First-principles data

Within r²SCANh, CuPN2 in I-42d is found to have a unit cell volume of 152.6 Å³ and a number of atoms in the cell of 16.

HfWN2 in P-3m1 was studied in DFT-PBEsol, where its unit cell volume equals 42.88 Å³ and its number of formula units Z equals 1.

SrCa2Ga9 in R-3m was studied in DFT-PBEsol (remark: doubtful), where its unit cell volume (hexagonal axes) equals 723.8 Å³ and its number of formula units Z equals 3.

Within r²SCAN+rVV10, La6AsP5 in C2/m is found to have a volume of the conventional unit cell of 671.3 Å³ and a number of atoms in the cell of 24.

Within DFT (r2SCAN), VCr3Ni3 in P2_1/m is found to have a unit cell volume (Z = 6) of 492.7 Å³.

Within DFT (r2SCAN), LiCuZrTe3 in C2/m is found to have a unit cell volume (Z = 4) of 645.1 Å³.

Within r²SCAN+rVV10, DyCr4Al8 in I4/mmm is found to have a unit cell volume (Z = 2) of 417.8 Å³.

Al2S3 in P3m1 was studied in vdW-DF, where its conventional cell volume (Z = 1) equals 105.6 Å³ and its volume per atom equals 21.12 Å³.

Gd4BiSbC4 in P4/mmm was studied in hybrid DFT (HSE06), where its conventional cell volume equals 206.9 Å³ and its number of atoms in the cell equals 10.

SrInZn2Ga in Imm2 was studied in SOGGA11, where its volume of the conventional unit cell equals 240.9 Å³ and its number of atoms in the cell equals 10.

LiCuMgSnS4 in Pc was studied in hybrid DFT (HSE06), where its volume of the unit cell (16 atoms) equals 344.6 Å³.

hydrogen bromide in Fm-3m was studied in rev-vdW-DF2, where its cell volume (Z = 4) equals 114.4 Å³ and its volume per atom equals 14.30 Å³.

alpha-manganese molybdate was studied in r²SCAN0, where its conventional cell volume (Z = 8) equals 681.1 Å³.

CaC2-type lanthanum dicarbide was studied in r²SCAN+SOC, where its unit cell volume equals 102.8 Å³ and its number of atoms in the cell equals 6.

Within DFT (r2SCAN), Ho2V2C3 in C2/m is found to have a unit cell volume (Z = 2) of 195.2 Å³.

Within SevenNet-l3i5 (machine-learned potential), Cu2C2N2TeSe in P3m1 is found to have a volume of the unit cell (16 atoms) of 342.8 Å³ and a volume per atom of 21.43 Å³.

CeRu2Si2 in I4/mmm was studied in r²SCAN+rVV10, where its cell volume (10 atoms) equals 169.8 Å³ and its volume per atom equals 16.98 Å³.

Li(NH3)NO3 in P1 was studied in vdW-DF3-opt2, where its volume of the unit cell equals 85.23 Å³ and its number of atoms in the cell equals 9.

Within MACE-MPA-0 (machine-learned potential), Sc2NiIn8 in P4/mmm is found to have a volume of the unit cell (Z = 1) of 246.7 Å³.

ScInAl2O6 in P-3m1 was studied in hybrid DFT (HSE06), where its cell volume V equals 105.7 Å³ and its number of atoms in the cell equals 10.

InAlPAs in P3m1 was studied in MACE-MPA-0 (machine-learned potential), where its cell volume V (8 atoms) equals 198.9 Å³ and its volume per atom equals 24.86 Å³.

Within DFT-PBEsol, Ba2CaMoO6 in Fm-3m is found to have a unit-cell volume (40 atoms) of 582.5 Å³.

Ti2V3Mn in R-3m was studied in HISS, where its cell volume V (hexagonal axes) equals 248.6 Å³ and its number of formula units Z equals 3.

Within PET-OMAD-S+D3(BJ) (machine-learned potential), vanadium pentoxide in P-1 is found to have a unit-cell volume (Z = 2) of 173.2 Å³.

Within DFT (r2SCAN), Ti4MnIr in P4/mmm (remark: doubtful) is found to have a conventional cell volume (6 atoms) of 89.84 Å³.

Ru3Rh2Co7 in P3m1 was studied in DFT-PBEsol, where its volume of the unit cell (Z = 1) equals 142.2 Å³.

Cu2Br3F in C2/m was studied in r²SCAN+rVV10, where its cell volume V equals 527.8 Å³ and its number of formula units Z equals 4.

Within r²SCAN+D4, CaCl2-type calcium bromide is found to have a volume of the conventional unit cell of 194.7 Å³, a number of atoms in the cell of 6 and a volume per atom of 32.45 Å³.

HfTa2WC4 in Cm was studied in DFT-PBEsol, where its cell volume V equals 176.1 Å³ and its number of atoms in the cell equals 16.

Sc4Ni6SiGe in P-3m1 was studied in DFT-PBEsol, where its unit cell volume equals 163.6 Å³, its number of formula units Z equals 1 and its volume per atom equals 13.63 Å³.

Within DFT (r2SCAN), Zr3NiP2 in Pnma is found to have a unit cell volume (Z = 4) of 402.5 Å³.

Within PET-OMat-S (machine-learned potential), UCo2Ge2 in I4/mmm is found to have a cell volume V (10 atoms) of 157.0 Å³ and a volume per atom of 15.70 Å³.